Simulation summary

Formula, Space group, Theory, Result
Ca2MgRh2, Immm, r²SCAN, 44 component of the elastic stiffness tensor in Voigt notation 21.2 GPa; 55 component of the elastic stiffness tensor in Voigt notation 36.6 GPa; 66 component of the elastic stiffness tensor in Voigt notation 33.0 GPa
RbK2TlBr4, P2/m, r2SCAN+rVV10, 11 component of the elastic stiffness tensor in Voigt notation 28.5 GPa; 12 component of the elastic stiffness tensor in Voigt notation 9.9 GPa; 13 component of the elastic stiffness tensor in Voigt notation 15.8 GPa; 22 component of the elastic stiffness tensor in Voigt notation 28.5 GPa; 23 component of the elastic stiffness tensor in Voigt notation 15.7 GPa; 33 component of the elastic stiffness tensor in Voigt notation 24.1 GPa